Tl2HgHfSe4 (space group I-42m) by r2SCAN+rVV10 → magnetic moment 0.00 μB per atom
BaFe$_2$Te$_3$ (space group Pm, monoclinic) by r2SCAN+rVV10 → magnetic moment 0.00 μB per atom
K$_2$Cu(SO$_4$)$_2$·2H$_2$O (space group P2$_1$/c, monoclinic) by r2SCAN+rVV10 (remark: the magnetic order is undecided) → magnetic moment 0.05 μB per atom
HfZrIr (space group Pnma, orthorhombic) by r2SCAN meta-GGA → magnetic moment 0.00 μB per atom
UPH (space group P$\bar{6}$m2, hexagonal) by r2SCAN+rVV10 (remark: the magnetic order is undecided) → magnetic moment 0.67 μB per atom
half-Heusler ZrPdSn by DFT (PBE) → magnetic moment 0.00 μB per atom
KPbHS$_2$ (space group Cm, monoclinic) by r2SCAN+rVV10 → magnetic moment 0.00 μB per atom
In2AlAsTe3 (space group Pmm2) by HSE06 hybrid DFT → magnetic moment 0.00 μB per atom
Th$_3$Pt$_5$H (space group P$\bar{6}$2m, hexagonal) by DFT (PBEsol) → magnetic moment 0.00 μB per atom
2H-lead(II) iodide by rev-vdW-DF2 → magnetic moment 0.00 μB per atom
RbCrCl$_3$ (space group Cmcm, orthorhombic) by HSE06 hybrid DFT → magnetic moment 0.00 μB per atom
KCu$_4$Te$_3$ (space group P4/mmm, tetragonal) by r2SCAN+rVV10 → magnetic moment 0.00 μB per atom
Hf5Cd2Sn3B6 (space group P3m1) by r2SCAN meta-GGA → magnetic moment 0.00 μB per atom
Fe2TiGa (space group Fm-3m) by r2SCAN meta-GGA → magnetic moment 0.92 μB per atom
InAlO$_3$ (space group R3c, rhombohedral) by r2SCAN meta-GGA → magnetic moment 0.00 μB per atom
Tl3VCl5 (space group P63/mcm) by r2SCAN+rVV10 → magnetic moment 0.00 μB per atom
HfV$_2$ (space group P6$_3$/mmc, hexagonal) by DFT (PBE) → magnetic moment 0.00 μB per atom
Li$_5$BO$_4$ (space group P2$_1$/m, monoclinic) by r2SCAN+rVV10 → magnetic moment 0.00 μB per atom
BeSiO3 (space group P4122) by r2SCAN meta-GGA → magnetic moment 0.00 μB per atom
V4WO13 (space group Pm) by r2SCAN meta-GGA → magnetic moment 0.00 μB per atom
antifluorite potassium sulphide by r2SCAN+rVV10 → magnetic moment 0.00 μB per atom
LiSbP2O7 (space group P21, no. 4) by r2SCAN meta-GGA → magnetic moment 0.00 μB per atom
LiSbBr$_4$ (space group P2/m, monoclinic) by HSE06+D3 → magnetic moment 0.00 μB per atom
KNaGa$_2$H$_6$ (space group P$\bar{3}$1c, trigonal) by r2SCAN meta-GGA → magnetic moment 0.00 μB per atom
Cs$_2$Ag$_3$F$_6$ (space group C2/m, monoclinic) by r2SCAN+rVV10 (remark: the magnetic order is undecided) → magnetic moment 0.09 μB per atom
NaLiAu$_4$ (space group F$\bar{4}$3m, cubic) by r2SCAN meta-GGA → magnetic moment 0.00 μB per atom
Er$_{11}$Au$_3$ (space group P2$_1$/m, monoclinic) by DFT (PBEsol) (remark: 4f moments left out) → magnetic moment 0.00 μB per atom
Zr$_3$InH (space group Pm$\bar{3}$m, cubic) by r2SCAN meta-GGA → magnetic moment 0.00 μB per atom
PbCdHf$_2$O$_6$ (space group R3, rhombohedral) by r2SCAN meta-GGA → magnetic moment 0.00 μB per atom
MgSn$_4$Te$_5$ (space group P3m1, trigonal) by r2SCAN meta-GGA → magnetic moment 0.00 μB per atom
Li$_2$Al$_2$SeS$_3$ (space group Pc, monoclinic) by r2SCAN+rVV10 → magnetic moment 0.00 μB per atom
Li$_2$TlIn (space group F$\bar{4}$3m, cubic) by r2SCAN meta-GGA → magnetic moment 0.00 μB per atom